DFT results

- cubic RbKZnTe (F-43m, #216): DFT-r2SCAN ΔE$_f$ -0.6 eV per atom